Ta2Nb5W5 (space group C2/m) by DFT (r2SCAN) -> unscreened plasma energy of free electrons 6.34 eV, least unscreened plasma energy over polarisations 5.71 eV, lowest plasmon 14.47 eV, plasmonic quality −ε1/ε2 at 633 nm 0.08, sunlight absorbed by an opaque piece 34 %, daylight through a 10 nm film 20 %